{"compound": "hexagonal La3CoIn3Si2", "space_group": "P-62m, No. 189", "method": "r²SCAN", "log moment slope with log volume": 1.90, "hydrostatic bulk modulus [GPa]": 70.5}
{"compound": "hexagonal Zr5FeSb3", "space_group": "P63/mcm, No. 193", "method": "r²SCAN", "log moment slope with log volume": 1.02, "hydrostatic bulk modulus [GPa]": 119}
{"compound": "Zr2Fe", "space_group": "C2/m", "method": "r²SCAN", "log moment slope with log volume": 2.70}
{"compound": "tetragonal Ta2CoNiIr2Zn2", "space_group": "P-4m2, No. 115", "method": "r²SCAN", "log moment slope with log volume": 1.02, "hydrostatic bulk modulus [GPa]": 232}
{"compound": "monoclinic Ni3TeSe", "space_group": "P21/m, No. 11", "method": "r²SCAN", "log moment slope with log volume": 3.85, "hydrostatic bulk modulus [GPa]": 84.9}
{"compound": "monoclinic Co3Rh2Ir4", "space_group": "C2/m, No. 12", "method": "r²SCAN", "log moment slope with log volume": 1.16, "hydrostatic bulk modulus [GPa]": 280}
{"compound": "orthorhombic MoCr2Si", "space_group": "Ama2, No. 40", "method": "r²SCAN", "log moment slope with log volume": 4.29, "hydrostatic bulk modulus [GPa]": 202}
{"compound": "rhombohedral ZnMn3Cr8S16", "space_group": "R3m, No. 160", "method": "r²SCAN", "log moment slope with log volume": 0.39, "hydrostatic bulk modulus [GPa]": 89.5}
{"compound": "cubic MnRu2As", "space_group": "Fm-3m, No. 225", "method": "r²SCAN", "log moment slope with log volume": 0.56, "hydrostatic bulk modulus [GPa]": 224}
{"compound": "Y6NiBi2", "space_group": "P-62m", "method": "r2SCAN+rVV10", "log moment slope with log volume": 0.26, "hydrostatic bulk modulus [GPa]": 62.3}